When rhombohedral barium bismuthate in R$\bar{3}$ is calculated with r²SCAN with spin–orbit coupling (remark: The undoped crystal's own electrons and holes change the coefficient by 10 μV/K or more up to 10¹⁸ per cm³ at 300 K, up to 10²⁰ at 600 K and up to 10²⁰ at 900 K, and the second set's often at heavier doping and lower temperature too. Those values, of which some even have their sign reversed, hang on the gap, and on giving electrons and holes the same relaxation time. r2SCAN usually makes a gap too narrow. HSE06 gives these bands a gap of 0.67 eV), the thermopower S (undoped, a direction, 300 K) is -187 μV K⁻¹, the thermopower S (undoped, a direction, 600 K) is -98 μV K⁻¹, the thermopower S (undoped, a direction, 900 K) is -74 μV K⁻¹, the S$_{c}$ (undoped, 300 K) is -108 μV K⁻¹, the S$_{c}$ (undoped, 600 K) is -50 μV K⁻¹ and the S$_{c}$ (undoped, 900 K) is -42 μV K⁻¹.
When an erbium-on-cadmium substitution (Er$_{Cd}$) in Al$_{4}$CdSb$_{4}$S in R3m is calculated with HSE06 (remark: 4f levels left out), the (1+/0) charge transition level above the VBM is 1.32 eV and the (1+/0) charge transition level below the CBM is 0.02 eV.